First-principles data

Zn2Ge3O8 (P4332), O 1s core level, reference: IrO2, in space group 136 / r2SCAN / binding energy E$_{B}$ (E$_{VBM}$ = 0) 528.65 eV / XPS chemical shift -1.35 eV / initial-state core-level shift -3.23 eV / final-state relaxation component of ΔBE 1.88 eV